Sr6SnS8 in Fm-3m, using the Ca6SnS8 cell parameters by r2SCAN meta-GGA -> ε_s 9
Tl3Sc(BO3)2 in P-3m1 by r2SCAN shifted to the HSE06 gap -> long-wavelength limit of the optical refractive index n_∞ 2.26, ion-clamped dielectric constant 5.12, real part of the complex refractive index at 589 nm 2.40, zero-frequency electronic birefringence Δn(0) 0.193, optical anisotropy Δn (589 nm) 0.244, V_d 11
Ca5NbN5 in Cm by r2SCAN + spin-orbit coupling -> VB spin splitting 0.00 meV, spin splitting of the conduction band 0.00 meV
CdSbS2Cl in Pnma, Te on Sb's site by r2SCAN with HSE06 band edges -> (0/+) donor level above the valence band 1.57 eV, (0/+) donor level below the conduction band 0.84 eV, (-/0) acceptor level above the valence band 1.58 eV, (-/0) acceptor level below the conduction band 0.82 eV